Computed values

DFT-PBEsol predicts that Ag2I3 in R-3c has a volume of the unit cell (hexagonal axes) of 911.8 Å³ and a number of formula units Z of 6.

PET-MAD-S 1.6 (machine-learned potential) predicts that Au3HgMg2Y2 in I4mm has a volume of the unit cell of 337.3 Å³ and a number of formula units Z of 2.

DFT-HSE06 gives As3Mg2V in Cmc21 a volume of the unit cell (24 atoms) of 596.7 Å³.

r²SCAN+U predicts that manganese(II) hexafluoroarsenate in I-42d has a volume of the unit cell of 860.4 Å³ and a number of formula units Z of 4.

DFT-r2SCAN gives Ag5Al7Y in Imm2 a volume of the unit cell of 453.7 Å³, a number of atoms in the cell of 26 and a volume per atom of 17.45 Å³.

HSE06+D3 gives Tl6SI4 in P4/mnc a volume of the unit cell (Z = 2) of 772.4 Å³ and a volume per atom of 35.11 Å³.

DFT (LDA) predicts that As2CaV2 in P-3m1 has a volume of the unit cell of 91.94 Å³ and a number of atoms in the cell of 5.

r²SCAN+rVV10 predicts that Li2NbO4Ta in Pm has a volume of the unit cell of 78.24 Å³, a number of formula units Z of 1 and a volume per atom of 9.780 Å³.

DFT-PBEsol predicts that bismuth scandium oxide in R3c has a volume of the unit cell (hexagonal axes) of 404.4 Å³ and a number of formula units Z of 6.

r²SCAN+rVV10 predicts that CsS6Sn4Tl3 in P-1 has a volume of the unit cell of 814.0 Å³ and a number of atoms in the cell of 28.

HSE06+D3 predicts that CInZr2 MAX phase has a volume of the unit cell (Z = 2) of 139.9 Å³.

r²SCAN+rVV10 gives cubic barium difluoride in Fm-3m a volume of the unit cell of 234.1 Å³, a number of atoms in the cell of 12 and a volume per atom of 19.51 Å³.

r²SCANh gives Y2Te3 in Immm a volume of the unit cell of 358.2 Å³ and a number of atoms in the cell of 10.

DFT-HSE06 gives CuMgP in P-62m a volume of the unit cell of 133.3 Å³, a number of formula units Z of 3 and a volume per atom of 14.81 Å³.

DFT-r2SCAN gives HoNiPb5 in P3 a volume of the unit cell (56 atoms) of 1576 Å³ and a volume per atom of 28.15 Å³.

DFT-PBEsol predicts that Bi2CuO4 in P4/ncc (remark: not the ground state) has a volume of the unit cell (28 atoms) of 413.4 Å³.

DFT-r2SCAN gives strontium boride in Pm-3m a volume of the unit cell of 73.59 Å³, a number of atoms in the cell of 7 and a volume per atom of 10.51 Å³.

DFT-PBE gives C in Cmcm a volume of the unit cell of 148.4 Å³ and a number of atoms in the cell of 24.

DFT-r2SCAN gives srebrodolskite (dicalcium ferrite) a volume of the unit cell of 443.2 Å³ and a number of atoms in the cell of 36.

DFT-r2SCAN predicts that GaTeY2 in R-3m has a volume of the unit cell (hexagonal axes) of 331.5 Å³, a number of atoms in the cell of 12 and a volume per atom of 27.63 Å³.

PBEsol+D3(BJ) predicts that Ga3SSe2 in P3m1 has a volume of the unit cell of 266.9 Å³ and a number of formula units Z of 2.

DFT-r2SCAN gives Al2Li2NiO5 in Cm a volume of the unit cell (20 atoms) of 161.8 Å³ and a volume per atom of 8.090 Å³.

DFT-r2SCAN predicts that LaRuSi3 in I4mm has a volume of the unit cell of 181.2 Å³ and a number of formula units Z of 2.

HSEsol predicts that KMgAs in P63/mmc has a volume of the unit cell of 172.5 Å³ and a number of formula units Z of 2.